Calculated properties

Q: What does r2SCAN meta-GGA give for tetragonal Cu1 Ir5 La8 (I-4)?
A: The electronic DOS at the Fermi energy is 0.23 per eV per atom.

Q: What does r2SCAN meta-GGA give for NpIrSn (Amm2)?
A: The calculated electronic band gap Eg with SOC included is 0.00 eV.

Q: What does HSE06 hybrid DFT give for electron carriers in zircon-type holmium orthovanadate?
A: The Seebeck coefficient at 900 K and a carrier concentration of 1e+18 cm⁻³ is -653 μV/K, the Seebeck coefficient at 900 K and a carrier concentration of 1e+19 cm⁻³ is -455 μV/K, the Seebeck coefficient at 900 K and a carrier concentration of 1e+20 cm⁻³ is -261 μV/K and the Seebeck coefficient at 900 K and a carrier concentration of 1e+21 cm⁻³ is -99 μV/K.

Q: What does r2SCAN meta-GGA give for Ti incorporated on the Zr sublattice (next to 3 Mg, 3 Sc and 6 Zr) in monoclinic Mg3 Sc1 Zr2 (C2/m) (1 of 12 replaced)?
A: The mean density of states in a window of roughly ±0.4 eV centred on EF is 0.879 states/eV per atom.

Task: estimate the r2SCAN meta-GGA result for rhombohedral Co1 Mn3 Ta2 (R-3m).
Answer: spectral width of the hyperbolic regime 0.00 eV and mean imaginary part of the interband dielectric function from 800 to 2500 nm 40

Task: estimate the r2SCAN+rVV10 result for triclinic C26H27NO4 (P1).
Answer: electron effective mass m* 5.90 m₀

Q: What does r2SCAN+U shifted to the HSE06 gap give for monoclinic K4 Mn2 O7 (C2/m)?
A: The long-wavelength refractive index is 1.81, the optical permittivity ε_opt is 3.28, the optical constant n at 589 nm is 1.87, the optical anisotropy Δn in the long-wavelength limit is 0.152, the birefringence value (Δn) at λ = 589 nm is 0.169 and the νd is 17.

Task: estimate the r2SCAN meta-GGA result for a (100)-oriented surface of orthorhombic Ni3 Sn1 (Pmmn) (terminated by Ni3 Sn1 over Ni3 Sn1).
Answer: workfunction 4.79 eV